DFT results

[r2SCAN meta-GGA] ordered ZnTe0.125Se0.875 (F-43m): explicit (electron-phonon) part of the temperature derivative of the energy gap at 300 K = -0.31 meV/K, fixed-lattice el-ph contribution to ΔEg(ZPR) = -60 meV, fixed-lattice el-ph ΔEg(300 K) including ZPR = -130 meV
[r2SCAN meta-GGA] rock salt magnesium sulfide: bandgap temperature coefficient dE_g/dT at 300 K = -0.49 meV/K, zero-point renormalization of the band gap = -215 meV, band-gap renormalisation ΔEg at T = 300 K = -294 meV, Eg(300 K) − Eg(0 K) = -79 meV, isotropic average of the electronic dielectric tensor = 4.90; vs expt.: electronic permittivity = 5.1 (rock salt)